Crystal; Space group; Functional; Result
CoAl (cobalt aluminide); R-3m, no. 166; PET-OMat-S (machine-learned potential); "unit-cell volume (hexagonal axes, Z = 3) 74.17 Å³; volume per atom 12.36 Å³"
Sr2KTl3O4; Cm, no. 8; rVV10; volume of the unit cell (20 atoms) 427.0 Å³
ordered Hf0.5Ti0.5In0.5Al0.25Ga0.25; Pmm2, no. 25; SevenNet-0 (machine-learned potential); volume of the conventional unit cell (16 atoms) 302.8 Å³
Ir2InGa; P4/mmm; DFT-PBEsol; cell volume (4 atoms) 60.60 Å³
Ag2CdSnSTe3; Cc, no. 9; PET-OMat-S (machine-learned potential); volume of the unit cell (Z = 4) 1031 Å³
KHS; P1; GAM; "conventional cell volume 135.4 Å³; number of atoms in the cell 6"
NaB15; Imma; HSE06+D3; "volume of the conventional unit cell (64 atoms) 489.0 Å³; volume per atom 7.640 Å³"
Cd5S2Se3; Imm2, no. 44; PET-MAD-S 1.6 (machine-learned potential); "unit cell volume 547.4 Å³; number of formula units Z 2; volume per atom 27.37 Å³"